DFT results

L11 PdAg (R-3m) by DFT-r2SCAN -> volume of the unit cell (hexagonal axes) 95.65 Å³, number of atoms in the cell 6, volume per atom 15.94 Å³